Task: estimate the WC result for fcc zirconium.
Answer: cell volume V (4 atoms) 89.64 Å³ and volume per atom 22.41 Å³

Q: What does DFT-r2SCAN give for LaSbSe (#129)?
A: The cell volume V is 169.7 Å³ and the number of atoms in the cell is 6.